First-principles data

Q: What does r2SCAN give for tetragonal Rh<sub>3</sub>Zn<sub>2</sub>Ga in P4/mmm?
A: The density of states at the Fermi energy is 0.33 per eV per atom.

Q: What does r2SCAN give for BaSrHf2O6 in I-42m?
A: The n (E ⊥ c) is 2.047 and the refractive index for polarisation parallel to the c-axis is 2.065.